Calculated properties

Formula; Symmetry; System; Theory; Result
Ca₂RhAgN; #123; -; r2SCAN; phonon energy below which half of the resistivity at 77 K lies 7.8 meV
Sc₂Co₃Sn₂; #160; -; PBEsol+DMFT; "largest lasting moment of a d shell in the paramagnet 0.190 μB; largest instantaneous moment of a d shell 1.403 μB; mass enhancement of the quasiparticles 1.286"
BiCuO₂; #11; (100) surface plane, slab: large; the study of adsorption in HSE06 (starting from r2SCAN's structures); adsorption energy of CO by HSE06 -0.96 eV
Mg₂TiO₂(BO₃); #55; -; r2SCAN+U; electron mass (along c) 1.1 m_e
CoPt₂; #62; -; r2SCAN; cohesive energy with spin-orbit coupling 5.09 eV/atom
strontium diiodide; #62; -; r2SCAN+rVV10 and r2SCAN; "electron Frohlich coupling 2.86; electron polaron binding 53 meV; electron polaron mass 1.2 m_e; hole Frohlich coupling 3.54; hole polaron binding 66 meV; hole polaron mass 2.3 m_e"
RbSm₂CuSe₄; #63; -; r2SCAN+rVV10; "shear modulus 27.4 GPa; Young's modulus 69.5 GPa; Poisson ratio 0.27; density 5.90 g/cm³; hydrostatic bulk modulus 49.9 GPa; universal anisotropy index 0.45"
CaCuAu₄; #12; -; r2SCAN; "plasma frequency 4.39 eV; rms Fermi velocity 7.34 ×10⁵ m/s; resistivity times mean free path 19.6 ×10⁻¹⁶ Ω m²; lowest plasma frequency 3.84 eV; highest plasma frequency 4.86 eV; resistivity times mean free path along best axis 15.9 ×10⁻¹⁶ Ω m²"